Computed values

compound & space group & functional & remark & result \\
\hline
Ni$_{2}$ScAsO$_{6}$ & R3 & r2SCAN+U & - & unit-cell volume (hexagonal axes) 302.7 Å³; number of atoms in the cell 30 \\
Ga4SbAs3 & Cm & r2SCAN+SOC & - & cell volume 387.7 Å³; number of formula units Z 2 \\
Cd$_{9}$Te$_{7}$Se$_{2}$ & F-43m & r2SCAN+rVV10 & - & volume of the conventional unit cell 7145 Å³; number of formula units Z 12 \\
NiPdGe & P-62m & MACE-MPA-0 (machine-learned potential) & - & unit cell volume 124.4 Å³; number of formula units Z 3 \\
V2RhPt & P4/mmm & PET-OMat-S (machine-learned potential) & - & cell volume V (4 atoms) 55.92 Å³ \\
Nb$_{3}$SeS$_{8}$ & C2/m & HSE06+D3(BJ) & - & conventional cell volume 445.7 Å³; number of formula units Z 2 \\
TiZrTaSe$_{6}$ & P3m1 & r2SCAN+rVV10 & - & unit-cell volume (9 atoms) 208.5 Å³; volume per atom 23.17 Å³ \\
Co$_{2}$Si$_{3}$ & P-4c2 & r2SCAN meta-GGA & - & cell volume V 238.6 Å³; number of atoms in the cell 20; volume per atom 11.93 Å³ \\
V5C2 & P-1 & r2SCAN meta-GGA & - & cell volume 157.9 Å³; number of atoms in the cell 14; volume per atom 11.28 Å³ \\
ZrTaRu & Cmcm & r2SCAN meta-GGA & - & volume of the conventional unit cell (12 atoms) 211.2 Å³ \\
Co$_{3}$O$_{4}$ & Fd-3m & r2SCAN meta-GGA & doubtful & unit cell volume 560.1 Å³; number of atoms in the cell 56 \\
Ba$_{3}$SrCr$_{4}$O$_{12}$ & Pmmm & PBE+U & - & unit cell volume 247.2 Å³; number of atoms in the cell 20 \\